First-principles data

Ba4Hf3PbO12 (P4/mmm); DFT (LDA); volume of the conventional unit cell 286.1 Å³; number of formula units Z 1; volume per atom 14.31 Å³
WTa7Ba8O16N8 (P4mm); r²SCANh; volume of the unit cell (Z = 1) 565.2 Å³